First-principles data

Measurements on Na4Al3Si3O12Cl (sodalite, P-43n) find a density of 2.27 g/cm³ (mean specific gravity of gem material). r2SCAN predicts that Na4Al3Si3O12Cl (P63) has a density of 2.11 g/cm³, an energy above competing phases of 32 meV/atom and a cohesive energy of 5.69 eV/atom.

r2SCAN gives ScCr2B4 (Immm) (spin-restricted) a formation energy of -0.5 eV/atom.

an independent-particle absorption spectrum (r2SCAN, shifted to G0W0's gap) predicts that LuMgScSe4 (Imma) (gap: G0W0, wavelength: 450, thickness: 500) has a calculated height of the onset of absorption above the band gap of 0.45 eV, a refractive index at 450 nm of 2.58 and a birefringence at 450 nm of 0.043.

EAM (force field) gives CoNiAl2 (P4/mmm) an energy of mixing from NiAl and CoAl in the Pm-3m structure of 32.77 meV/atom.

r2SCAN+U predicts that Ca2Co2O5 (Ima2) has a density of 4.32 g/cm³ and an energy above competing phases of 71 meV/atom.

scattering in proportion to the density of states in r2SCAN with spin-orbit coupling gives Cu2ZnSiTe4 (Pmm2) (temperature: 600) a Seebeck coefficient without doping at 600 K, with scattering in proportion to the density of states of -30 μV/K.

r2SCAN predicts that Lu2MgSe4 (Fd-3m) has a magnetic moment of 0.0 μB/atom.

LDA predicts that wurtzite BP (P63mc) has a lowest optical phonon at the zone centre (negative if imaginary) of 213.4 cm⁻¹.

PBE predicts that Li14Al2Si3 (R3m) has a density of 1.35 g/cm³, an energy above competing phases of 9 meV/atom, a cohesive energy of 2.49 eV/atom and a states at Fermi level of 0.19 per eV per atom.

PET-OMat-S (machine-learned potential) predicts that TiW2NbO8 (Pmmm) (remark: doubtful: it relaxed to a cell whose proportions differ from the given one's by over 8%) has a lowest optical phonon at the zone centre (negative if imaginary) of -259.7 cm⁻¹.

r2SCAN predicts that Cr4Ni3PdAs4 (Pm) has a density of 7.82 g/cm³, an energy above competing phases of 15 meV/atom, a cohesive energy of 3.95 eV/atom and a states at Fermi level of 0.21 per eV per atom.

r2SCAN predicts that V-phase Sc2AlSi2 has a formation energy of -0.7 eV/atom.

r2SCAN predicts that ScGaC (Cmcm) has a formation energy of -0.5 eV/atom.

PBE gives WMo (Pmmm) a calculated band gap of 0.0 eV.

LDA gives a sheet of TaSnS4 (P2/m) (N = 2 layers) a cleavage energy of 0.2 J/m2.

PBEsol gives GaBAsSb (R3m) (+2.4% biaxial strain in the (0001) plane) a transverse speed of sound in a polycrystal of 3.169 km/s and an elastic Debye temperature of 376.6 K.

PET-MAD-S 1.6 (machine-learned potential) gives TiMo3 (P4/mmm) a lowest optical phonon at the zone centre (negative if imaginary) of 145.2 cm⁻¹.

PBEsol, at 300 K with vibrations gives Mg2Pd2In (P4/mbm) a volume at 300 K with vibrations by PBEsol of 17.98 Å³ per atom.

r2SCAN+rVV10 predicts that rubidium lead trichloride (R3c) has a static dielectric constant of 15.

PBEsol gives PbSb2O6-type SrSb2O6 (P-31m) a bulk modulus of 98 GPa.

r2SCAN gives MoBe3 (R-3m) a shear modulus of 164 GPa and a Young's modulus of 379 GPa.

PBEsol, harmonic predicts that TaCO4 (Cmmm) has a lowest optical phonon at Γ (negative if imaginary) by PBEsol of 53 cm⁻¹, a highest phonon at Γ without the LO shift by PBEsol of 1698 cm⁻¹, a lowest phonon among the waves that double the cell (negative if imaginary) by PBEsol of 3 cm⁻¹, a most imaginary phonon (negative, or 0 if there is none) by PBEsol of 0 cm⁻¹, a top of the phonon spectrum by PBEsol of 1778 cm⁻¹ and a mean phonon frequency by PBEsol of 508 cm⁻¹.

PBEsol gives ThCd2 (P6/mmm) a coherence length without defects of 422 nm, a product of λ and the phonons' mean square energy of 49 meV², a spread of the superconducting gap over the Fermi surface of 36 %, a London penetration depth without defects of 47 nm and a logarithmic mean energy of the phonons that couple of 8.1 meV.

r2SCAN, of the electrons alone, at long wavelengths gives Cs2AgClF8 (Immm) a refractive index of 1.608 and a birefringence of 0.267.

r2SCAN predicts that ThMgAg2 (Fm-3m) has a density of 8.60 g/cm³, an energy above competing phases of 11 meV/atom, a cohesive energy of 3.50 eV/atom and a states at Fermi level of 0.47 per eV per atom.

r2SCAN gives Mg(BF4)I (C2/c) a density of 3.32 g/cm³ and a cohesive energy of 4.60 eV/atom.

r2SCAN+rVV10 gives NaPS3 (Pm) a formation energy of -0.6 eV/atom.

r2SCAN predicts that CoPd2Te2 (Ibam) has a formation energy of -0.2 eV/atom.

r2SCAN+rVV10 with independent particles and HSE06's gap, where absorption reaches 1 per μm predicts that SnSO4 (Pnma) (remark: by direct transitions alone, 0.24 eV above the indirect gap) has a photon energy at which absorption reaches 1 per μm of 5.51 eV.

PBE gives Sr2CuPdO4 (I-42m) a density of 6.01 g/cm³, an energy above competing phases of 49 meV/atom, a cohesive energy of 4.52 eV/atom and a states at Fermi level of 0.40 per eV per atom.

r2SCAN+rVV10 predicts that YAlS3 (Ama2) has a hole mass in the heaviest direction of 5.96 mₑ, a holes' distance to the next band at their edge of 0.21 eV, an electrons' least distance to the next band, among the states near their edge of 0.00 eV, a holes' least distance to the next band, among the states near their edge of 0.10 eV, a distance from the electrons' edge to the other spin's of 0.00 eV and a distance from the holes' edge to the other spin's of 0.00 eV.

r2SCAN gives LaIrZn2 (Cmcm) a density of 9.70 g/cm³, a cohesive energy of 4.05 eV/atom and a states at Fermi level of 0.53 per eV per atom.